DFT results

ScCl5 in P2/m / r2SCAN+rVV10 / hull distance: 65 meV per atom / crystal binding energy relative to isolated atoms: 3.47 eV per atom / crystal density: 2.24 g cm⁻³
maricite sodium nickel phosphate / r2SCAN+U / hull distance: 0.0 meV per atom / crystal density: 3.99 g cm⁻³
Cm3SbO7 in Cmcm / DFT-r2SCAN / hull distance: 0.0 meV per atom / crystal binding energy relative to isolated atoms: 6.07 eV per atom / crystal density: 10.28 g cm⁻³ / total magnetic moment: 0.00 μB per formula unit / formation enthalpy with spin-orbit coupling: -2.980 eV per atom
AgSe2O5 in C2/c / r2SCAN+rVV10 / hull distance: 6 meV per atom / crystal binding energy relative to isolated atoms: 3.52 eV per atom / crystal density: 4.82 g cm⁻³
SrCrF4 in C2/c / r2SCAN+U / hull distance: 37 meV per atom / crystal density: 4.06 g cm⁻³; vs experiment: SrCrF4 (I-4c2): density = 4.11 g/cm³ (direct density measurement)
Ca2CuFeO3Se in P4/nmm / DFT-r2SCAN / hull distance: 11 meV per atom / crystal binding energy relative to isolated atoms: 5.05 eV per atom / crystal density: 4.81 g cm⁻³
CsLi2Br3 in Immm / r2SCAN+rVV10 / hull distance: 4 meV per atom / crystal binding energy relative to isolated atoms: 3.25 eV per atom / crystal density: 3.78 g cm⁻³
K2Na3AuO4 in C2/m / DFT-r2SCAN / hull distance: 4 meV per atom / crystal binding energy relative to isolated atoms: 3.20 eV per atom / crystal density: 4.10 g cm⁻³ / formation enthalpy with spin-orbit coupling: -1.241 eV per atom